Calculated properties

| Compound | Symmetry | Theory | Result |
|---|---|---|---|
| ZnInAsTe | R3m | DFT-PBEsol | unit cell volume (hexagonal axes) 337.4 Å³; number of formula units Z 3; volume per atom 28.11 Å³ |
| CaHfN2 | P4/nmm | B3PW91 | volume of the unit cell 125.5 Å³; number of formula units Z 2; volume per atom 15.69 Å³ |
| Sc2SiSe | Cmcm | DFT-r2SCAN | conventional cell volume 306.7 Å³; number of atoms in the cell 16 |
| Hf2ReS3Se3 | Cm | r²SCAN+rVV10 | conventional cell volume (18 atoms) 392.5 Å³ |
| Ni4Zn3 | I4/mmm | DFT-PBEsol | unit-cell volume 160.8 Å³; number of formula units Z 2; volume per atom 11.48 Å³ |
| ilmenite-type magnesium metastannate | - | rigid-ion Morse (force field) | unit cell volume (hexagonal axes, Z = 6) 343.6 Å³; volume per atom 11.45 Å³ |
| magnesium metagermanate | Pmma | rev-vdW-DF2 | unit-cell volume 114.7 Å³; number of formula units Z 2; volume per atom 11.47 Å³ |
| TaW | Cmmm | PET-MAD-S 1.6 (machine-learned potential) | cell volume V (4 atoms) 67.45 Å³ |
| Hf4AuC2As | P-6m2 | DFT-PBEsol | volume of the conventional unit cell (Z = 1) 126.5 Å³ |
| Ti2VB2 | P4/mbm | r²SCAN+SOC | conventional cell volume 110.8 Å³; number of formula units Z 2 |
| CrVO4-type indium vanadate | - | PET-MAD-S 1.6+D3(BJ) (machine-learned potential) | unit cell volume (24 atoms) 322.3 Å³ |
| LuCoSn | Pnma | DFT-PBE | volume of the conventional unit cell (12 atoms) 230.2 Å³ |
| C18H6Mg3O12 | R-3 | r²SCAN+rVV10 | volume of the unit cell (hexagonal axes, Z = 3) 1113 Å³ |
| LaPtP | P-6m2 | DFT-HSE06 | unit cell volume 62.94 Å³; number of formula units Z 1 |
| stolzite (lead tungstate) | - | DFT-PBE | unit-cell volume (Z = 4) 381.1 Å³; volume per atom 15.88 Å³ |
| LiAlSi | F-43m | DFT-PBEsol | unit cell volume 205.2 Å³; number of atoms in the cell 12; volume per atom 17.10 Å³ |
| MgScZr | I4mm | MS2 | unit cell volume (6 atoms) 139.6 Å³ |
| galena (lead sulfide) | Fm-3m | PET-MAD-S 1.6 (machine-learned potential) | unit-cell volume (Z = 4) 214.2 Å³; volume per atom 26.77 Å³ |
| Na2HfTe2S | C2/m | r²SCAN+rVV10 | conventional cell volume (Z = 4) 631.4 Å³; volume per atom 26.31 Å³ |
| full-Heusler ScPd2Sn | - | DFT-PBEsol | cell volume (Z = 4) 273.7 Å³; volume per atom 17.11 Å³ |
| LaSc2Zn | P4/mmm | AM05 | unit cell volume 93.47 Å³; number of formula units Z 1; volume per atom 23.37 Å³ |
| Pd12Cu3Sn | P4/mmm | DFT-r2SCAN | unit cell volume (Z = 1) 233.8 Å³; volume per atom 14.61 Å³ |
| Rh8CuAu | P4/m | DFT-PBEsol | cell volume V 136.7 Å³; number of atoms in the cell 10 |
| InGaP2 | P-4m2 | MACE-MPA-0 (machine-learned potential) | volume of the conventional unit cell 284.6 Å³; number of formula units Z 3 |
| LiMnFeF6 | P321 | r²SCAN+U | unit cell volume 310.5 Å³; number of formula units Z 3 |
| RhVSe4 | P-1 | r²SCAN+rVV10 | volume of the conventional unit cell (6 atoms) 121.2 Å³ |
| wurtzite GaSb | P63mc | WC | unit cell volume (Z = 2) 116.2 Å³ |
| Sc4Bi4TeSe3 | I4mm | DFT-r2SCAN | cell volume V (24 atoms) 617.3 Å³ |
| AlB2N3 | Cm | rev-vdW-DF2 | conventional cell volume (Z = 2) 104.3 Å³; volume per atom 8.689 Å³ |
| Hf2RhAu | P4/mmm | r²SCAN+SOC | unit cell volume (4 atoms) 72.85 Å³ |
| In3GaP3As | Amm2 | HISS+SOC | conventional cell volume 391.4 Å³; number of formula units Z 2; volume per atom 24.46 Å³ |
| SrTiO3 | R3m | SevenNet-l3i5+D3(BJ) (machine-learned potential) | unit-cell volume (hexagonal axes, 15 atoms) 180.6 Å³ |